formula  symmetry  functional  result
rhombohedral ordered Ge0.2Si0.8  R-3m  DFT-PBEsol  volume of the conventional unit cell (hexagonal axes) 615.5 Å³; number of atoms in the cell 30
trigonal Bi2Pt3  P-3m1  DFT-PBE  volume of the conventional unit cell 114.4 Å³; number of atoms in the cell 5